Task: estimate the r2SCAN with HSE06 band edges result for a vacancy on the Zn sublattice (VZn) in Zn8TeSe7 (F-43m) (on the 16e position, fractional coordinates 0.62, 0.62, 0.62) (remark: further charges may be stable).
Answer: number of singly occupied orbitals in the -1 charge state 1 and number of singly occupied orbitals in the -2 charge state 0.00

Task: estimate the r2SCAN with HSE06 band edges result for substitutional Na on the Ba site (NaBa) in mazorite (barium phosphate) (Wyckoff position 6c at (0, 0, 0.21), growth conditions giving the defect its lowest formation energy).
Answer: formation energy in the +1 charge state with the Fermi level at the valence band maximum 0.91 eV and formation energy in the -1 charge state with the Fermi level at the valence band maximum 2.27 eV

Q: What does r2SCAN+rVV10 give for Sr2ZnAs2 (P-6m2)?
A: The C11 is 93.4 GPa, the C12 is 39.5 GPa, the C13 is 20.7 GPa, the C33 is 58.1 GPa and the C44 is 29.1 GPa.

Q: What does r²SCAN give for La2IrPd3Sb4 (P-4m2)?
A: The plasma frequency is 3.46 eV, the RMS Fermi velocity is 4.82 ×10⁵ m/s, the bulk resistivity × electron mean free path is 21.5 ×10⁻¹⁶ Ω m², the smallest intraband plasma frequency is 2.72 eV, the largest intraband plasma frequency is 3.78 eV and the product of resistivity and electron mean free path along the most favourable axis is 17.9 ×10⁻¹⁶ Ω m².